DFT results

Within r2SCAN+rVV10, 4H silicon carbide (10-10) covered by cubic HoRh(110) (remark: this method failed a lab check: work of separation) is found to have a work per unit area to separate the interface into two free surfaces of 3.32 J/m2. tetragonal Mn3Ga(001) covered by hexagonal manganese arsenide (10-10) was studied in r2SCAN+rVV10, where its work per unit area to separate the interface into two free surfaces equals 2.40 J/m2, its shortest nearest-neighbor distance across the interface equals 2.41 angstrom and its Φ(MnAs) − Φ(Mn3Ga) equals 0.606 eV.